DFT results

- RbCoO₂ (rubidium cobalt oxide) in Cmce: r2SCAN+rVV10 volume of the unit cell 533.8 Å³, number of formula units Z 8